Sr5Sn2As6 (Pbam) by r²SCANh → cell volume V (Z = 2) 757.4 Å³
Tl3Cr2NpSe6 (C2/m) by r²SCAN+rVV10 → cell volume V (Z = 2) 603.6 Å³